NaO6ScSe2 in Pnma
functional: revTPSS
unit cell volume (Z = 4): 584.4 Å³

FeB-type MnB in Pnma
functional: PET-OMATPES (a learned potential that was trained on r2SCAN), at its own relaxed structure and not DFT's
unit cell volume (8 atoms): 66.72 Å³
volume per atom: 8.340 Å³

N4Nd2TaY in C2/c
functional: r²SCAN
unit cell volume: 456.3 Å³
number of atoms in the cell: 32

B2 CuPd
functional: revTPSS
unit cell volume: 25.92 Å³
number of formula units Z: 1

TiCuAl2 in P4/mmm
functional: EAM (force field)
remark: doubtful: it relaxed to a cell whose proportions differ from the given one's by over 8%
unit cell volume (Z = 1): 63.25 Å³

Ca2CrO6W in P21/c
functional: r2SCAN+U
unit cell volume: 227.6 Å³
number of formula units Z: 2

Ru3Ta2 in I4/mmm
functional: r²SCAN
unit cell volume (Z = 2): 156.1 Å³

BeZn4S3Te2 in R3m
functional: PBEsol
unit cell volume (hexagonal axes, 30 atoms): 646.3 Å³

AsGePZn in R3m
functional: PBEsol
unit cell volume (hexagonal axes, Z = 3): 254.2 Å³

PtAuPb2 in Pmma
functional: SCAN+rVV10
unit cell volume: 181.5 Å³
number of formula units Z: 2
volume per atom: 22.69 Å³

pyrite-type P2Pt
functional: PBEsol
unit cell volume (Z = 4): 184.6 Å³

HgIn2GeTe4 in I-42m
functional: r2SCAN+rVV10
unit cell volume: 483.5 Å³
number of formula units Z: 2

Ba4IP2 in R-3m
functional: r2SCAN+rVV10
unit cell volume (hexagonal axes, 21 atoms): 935.3 Å³

IrSb2 in P21/c
functional: MACE-MPA-0+D3(BJ) (machine-learned potential)
unit cell volume (Z = 4): 262.7 Å³

BaIn4P2 in C2/m
functional: r²SCAN
unit cell volume: 377.7 Å³
number of atoms in the cell: 14

monoclinic Cu2S3Si
functional: PET-OMat-S+D3(BJ) (machine-learned potential)
unit cell volume (24 atoms): 409.6 Å³
volume per atom: 17.07 Å³

Cu3Mg3P4 in P-43m
functional: PET-OMAD-S (machine-learned potential)
unit cell volume (Z = 1): 174.3 Å³

TiSi2O6 in C2
functional: PBE
unit cell volume: 276.8 Å³
number of formula units Z: 2

H6LiMnSr2 in Fm-3m
functional: PBE
unit cell volume (40 atoms): 422.8 Å³

ordered W0.75Mo0.25HfSi2 in Pm
functional: MACE-MPA-0 (machine-learned potential)
remark: doubtful: it relaxed to a cell whose proportions differ from the given one's by over 8%
unit cell volume (16 atoms): 250.1 Å³
volume per atom: 15.63 Å³

Cs2F5Ga in P4/mmm
functional: r²SCAN
unit cell volume: 172.4 Å³
number of formula units Z: 1

AgAl6 in C2/m
functional: EAM (force field)
unit cell volume (14 atoms): 233.4 Å³

AlAs2Ga2Sb in P3m1
functional: PBE
unit cell volume (6 atoms): 156.1 Å³

Mg4SnGe3N8 in P1
functional: r²SCAN
unit cell volume: 196.2 Å³
number of formula units Z: 1